Calculated properties

When SnBr2 (P-3m1) is calculated with r2SCAN+rVV10, the volume of the conventional unit cell (3 atoms) is 101.5 Å³.

When potassium tetrachloropalladate (P4/mmm) is calculated with r2SCAN, the volume of the conventional unit cell (Z = 1) is 204.3 Å³ and the volume per atom is 29.19 Å³.

We ran PET-OMAD-S (machine-learned potential) on KRbNa2Cd2Te4 (C222) and found that its cell volume V (20 atoms) is 662.1 Å³.

We ran PET-MAD-S 1.6 (machine-learned potential) on Sc2HfRu3Si3 (scandium hafnium ruthenium silicide) (Amm2) and found that its cell volume (18 atoms) is 277.5 Å³.

We ran r2SCAN on LiPdZnGe (F-43m) and found that its cell volume (16 atoms) is 226.1 Å³ and its volume per atom is 14.13 Å³.

We ran r2SCAN on Mg6In2N (magnesium indium nitride) (Fm-3m) and found that its cell volume is 689.7 Å³ and its number of atoms in the cell is 36.

When NaLaCu2As2 (Pnnm) is calculated with r2SCAN, the conventional cell volume (Z = 2) is 249.7 Å³ and the volume per atom is 20.81 Å³.

When Cs3BiSbBr9 (P3m1) is calculated with PBEsol, the volume of the conventional unit cell (14 atoms) is 523.6 Å³.

We ran r2SCAN on HfZrSi2C4 (P3m1) and found that its volume of the unit cell is 105.7 Å³ and its number of atoms in the cell is 8.

We ran r2SCAN on BaPtC3 (P6/mmm) and found that its cell volume (10 atoms) is 163.2 Å³ and its volume per atom is 16.32 Å³.

When KCuTi2Se4 (R-3m) is calculated with r2SCAN+rVV10, the conventional cell volume (hexagonal axes) is 493.0 Å³ and the number of atoms in the cell is 24.

When intermetallic Ti4Cu5Ni (P4/mmm) is calculated with MACE-MPA-0 (machine-learned potential), the unit cell volume (Z = 1) is 139.8 Å³.

When Cs2Al2Sb2O7 (P-3m1) is calculated with r2SCAN, the unit cell volume (13 atoms) is 254.3 Å³.

When intermetallic VRh (Pm-3m) is calculated with LDA, the unit cell volume is 26.36 Å³, the number of atoms in the cell is 2 and the volume per atom is 13.18 Å³.

We ran PET-MAD-S 1.6 (machine-learned potential) on intermetallic TiNb2Cu (P4mm) and found that its cell volume is 64.53 Å³ and its number of formula units Z is 1.

We ran HSE06 on Sr2AgAuPd2Si4 (C222) and found that its unit cell volume (Z = 2) is 384.0 Å³.

When intermetallic DyCuSn (P63mc) is calculated with r2SCAN, the volume of the conventional unit cell is 127.7 Å³, the number of atoms in the cell is 6 and the volume per atom is 21.29 Å³.

We ran r2SCAN on Ta2TiO6 (tantalum titanium oxide) (Cm) and found that its conventional cell volume (36 atoms) is 412.0 Å³.

We ran PBEsol on BaSrHgP2 (Cmc21) and found that its unit cell volume (Z = 4) is 549.5 Å³.

We ran HSE06 on Zr2GeN4 (Pnma) and found that its unit cell volume (Z = 4) is 353.9 Å³.

We ran optB88-vdW on anatase titania and found that its volume of the unit cell is 139.3 Å³, its number of formula units Z is 4 and its volume per atom is 11.61 Å³.

We ran r2SCAN on MgZrN2 (magnesium zirconium nitride) (R-3m) and found that its unit cell volume (hexagonal axes) is 137.3 Å³ and its number of formula units Z is 3.

When Y3Sc2GaN6 (yttrium scandium gallium nitride) (P4/mmm) is calculated with HSE12, the cell volume is 153.3 Å³ and the number of atoms in the cell is 12.

When LaFeSi2 (lanthanum iron silicide) (Cmcm) is calculated with MACE-MPA-0 (machine-learned potential), the volume of the unit cell is 290.1 Å³ and the number of atoms in the cell is 16.

When alpha-Bi2O2(SeO3) is calculated with r2SCAN+D4, the cell volume V (Z = 8) is 1016 Å³ and the volume per atom is 15.88 Å³.

When Ba2ZrTiO6 (barium zirconium titanium oxide) (P4mm) is calculated with SevenNet-0 (machine-learned potential), the cell volume is 144.6 Å³, the number of formula units Z is 1 and the volume per atom is 14.46 Å³.

We ran r2SCAN on LuThAsS (R3m) and found that its volume of the conventional unit cell (hexagonal axes) is 277.9 Å³, its number of atoms in the cell is 12 and its volume per atom is 23.16 Å³.

When Hf2MoNbN4 (I-4m2) is calculated with r2SCAN, the conventional cell volume is 176.5 Å³, the number of atoms in the cell is 16 and the volume per atom is 11.03 Å³.

When hafnium(IV) fluoride (Cmcm) is calculated with r2SCAN, the unit cell volume (20 atoms) is 223.4 Å³ and the volume per atom is 11.17 Å³.

When BaTi2Nb2O6 (barium titanium niobium oxide) (P4/mmm) is calculated with r2SCAN, the volume of the conventional unit cell (Z = 1) is 138.2 Å³ and the volume per atom is 12.56 Å³.

When Sc4CoGe8 (scandium cobalt germanide) (Pmm2) is calculated with r2SCAN, the unit-cell volume is 230.6 Å³, the number of atoms in the cell is 13 and the volume per atom is 17.74 Å³.

We ran LDA on CdI2-type silicon disulfide (P-3m1) and found that its volume of the unit cell (Z = 1) is 52.35 Å³ and its volume per atom is 17.45 Å³.